DFT results

Formula, Space group, System, Theory, Remark, Computed band gap Eg [eV], experiment
Sc2NiGa, Fm-3m, -, r2SCAN meta-GGA, -, 0.00, -
CuNiPuO6, P42nm, -, HSE06 hybrid DFT, -, 0.62, -
Ti4AgC2Sb, P-6m2, -, BLYP, -, 0.00, -
BaLaO, P4/nmm, -, r²SCAN+rVV10, -, 0.00, -
CsRb3K2As2, P3m1, at 1 GPa, HISS, -, 0.83, -
BaInF6, P2/c, -, HSE06 hybrid DFT, -, 3.07, -
Au2PtIn, I-4m2, -, r2SCAN meta-GGA, -, 0.00, -
CaS, P63/mmc, -0.5% uniaxial strain along [11-20], DFT-LDA, -, 2.35, unstrained CaS (Fm-3m): band gap 4.41 eV
InNpO4, Cmmm, -, r²SCAN+U, -, 1.56, -
BaCuScSe3, Cmcm, -, HSE06 hybrid DFT, -, 1.43, -
Na6Li2Co5MnW6O28, Cm, -, HSE06 hybrid DFT, -, 2.52, -
Ta2WZrSe8, P-6m2, -, HSE06+D3(BJ), -, 0.00, -
Sc3AlN4, R-3m, +2% biaxial strain in the (0001) plane, r²SCANh, -, 1.18, -
Co3NiAs12, R-3, -, r2SCAN meta-GGA, -, 0.00, -
TaAg3, P4/nmm, -, DFT-LDA, -, 0.00, -
BaMnN3(100), Cmcm, 8.3 Å film, HSE06 hybrid DFT, -, 0.00, -
HfCoGa2, Cmcm, -1% biaxial strain in the (100) plane, r²SCAN+SOC, -, 0.00, -
NaLiSc2S4, P3m1, -3% biaxial strain in the (0001) plane, MS2, -, 1.66, -
MgSnF6, P-31c, -, DFT (PBEsol), doubtful: two programs disagree under PBEsol, 5.14, -
Ce(SH)2Cl, P21/m, -, HSE06 hybrid DFT, -, 3.66, -
Ba2BiSbO6, C2/m, +2% uniaxial strain along [100], DFT (PBEsol), -, 1.68, -
PbZrF6, Cmme, -, r2SCAN meta-GGA, -, 5.62, -
K4CePu3O12, P-1, -, r2SCAN meta-GGA, -, 0.83, -
ZnCd3STe3, Cm, -, HSEsol+SOC, -, 1.36, -